According to r2SCAN+rVV10, Ag3SbTe4 (Pmn21) has a minimum silver–tellurium bond distance d_min of 2.74 Å and a minimum antimony–tellurium bond distance d_min of 2.76 Å.